DFT results

crystal & symmetry & method & edge wavenumber ratio ν$_{high}$/ν$_{low}$ for the first gap in the r2SCAN lattice vibration spectrum (1 in the absence of a gap) & r2SCAN-calculated energy of zero-point motion [meV per atom] & r2SCAN phonon entropy S$_{ph}$(298 K) [J/(mol K)] \\
\hline
orthorhombic Sr$_{2}$SnSe$_{4}$ & No. 40 & r²SCAN, harmonic & 1.11 & 22.3 & 301.7 \\